Formula; Symmetry; Method; Result
ZrV3In2C2; P3m1; PET-MAD-S 1.6 (machine-learned potential); unit cell volume (Z = 1) 116.0 Å³
Li2VF6; C2/m; r2SCAN meta-GGA; "unit-cell volume 580.0 Å³; number of formula units Z 6; volume per atom 10.74 Å³"
tetragonal Rb₂Rh₄SiAs₃; P4̄m2, No. 115; r2SCAN meta-GGA; "unit cell volume (Z = 1) 225.9 Å³; volume per atom 22.59 Å³"
hexagonal gallium monoxide; P6₃mc, No. 186; WC; volume of the conventional unit cell (4 atoms) 54.71 Å³
monoclinic CaLaCrTiO₆; Pc, No. 7; r²SCAN+U; "volume of the conventional unit cell 230.6 Å³; number of atoms in the cell 20; volume per atom 11.53 Å³"
L10 CrPt; -; r2SCAN meta-GGA; "cell volume 28.58 Å³; number of atoms in the cell 2"
rhombohedral BaHgO₂; R3̄m, No. 166; DFT (PBE); "unit cell volume (hexagonal axes, 12 atoms) 300.4 Å³; volume per atom 25.03 Å³"
Pd8GaAl2; C2/m; r2SCAN meta-GGA; "cell volume V (22 atoms) 321.9 Å³; volume per atom 14.63 Å³"
tetragonal In₃AsP₂; P4mm, No. 99; PET-OMAD-S (machine-learned potential); "volume of the unit cell 129.9 Å³; number of formula units Z 1"
triclinic Ba₂Mo₂O₄(OH)F₇; P1, No. 1; r2SCAN meta-GGA; "volume of the unit cell (17 atoms) 251.3 Å³; volume per atom 14.78 Å³"
hexagonal chromium diphosphide; P6̄m2, No. 187; HSE06 hybrid DFT; "unit-cell volume 41.42 Å³; number of atoms in the cell 3; volume per atom 13.81 Å³"
antiperovskite Ca₃PbO; Pm3̄m, No. 221; DFT (PBEsol); "unit cell volume (5 atoms) 111.0 Å³; volume per atom 22.19 Å³"